Calculated properties

With r2SCAN meta-GGA, we obtain for tetragonal Cs2NaAgH4 in I-4 a unit cell volume (16 atoms) of 340.6 Å³ and a volume per atom of 21.29 Å³.